{"formula": "CuIr2MgSc4", "sg": "R-3m", "xc": "DFT (r2SCAN)", "spectral reflectance R(λ) at 450 nm [%]": 38, "spectral reflectance R(λ) at 550 nm [%]": 38, "spectral reflectance R(λ) at 633 nm [%]": 42, "spectral reflectance R(λ) at 650 nm [%]": 42}
{"formula": "FeO5PaRb", "sg": "C2/c", "xc": "r2SCAN+U", "mean Fe spin moment together with the spin it induces in its surroundings [Bohr magnetons]": 4}